DFT results

## β-Ga2O3 (C2/m), In on Ga's site next to interstitial O
HSE06 results
remark: the host may rearrange around In_Ga–O_i(+2)
net spin moment (charge +2): 0 μB

## wurtzite GaN (P63mc), Cd on Ga's site next to interstitial Ga
HSE06 results
net spin moment (charge +2): 0 μB
net spin moment (charge 0): 0 μB

## diamond (C), substitutional magnesium dopant neighboring a substitutional magnesium dopant
HSE06 results
net spin moment (charge -2): 0 μB

## diamond cubic Si (Fd3̄m), chromium interstitial neighboring a substitutional gallium dopant
HSE06 results
net spin moment (charge +1): 4 μB
net spin moment (charge 0): 5 μB

## cubic Y₂O₃ (Ia3̄), oxygen monovacancy neighboring a zirconium atom occupying an yttrium lattice site
HSE06 results
remark: another spin is within 0.1 eV
net spin moment (charge -1): 0 μB

## ferroelectric orthorhombic HfO₂, hydrogen interstitial neighboring a magnesium atom occupying a hafnium lattice site
HSE06 results
net spin moment (charge -1): 0 μB
net spin moment (charge -3): 0 μB

## wurtzite AlN, yttrium atom occupying an aluminum lattice site neighboring an oxygen atom occupying a nitrogen lattice site
HSE06 results
net spin moment (charge +1): 0 μB
net spin moment (charge -1): 0 μB

## m-ZrO₂, scandium atom occupying a zirconium lattice site neighboring a lanthanum atom occupying a zirconium lattice site
HSE06 results
net spin moment (charge -2): 0 μB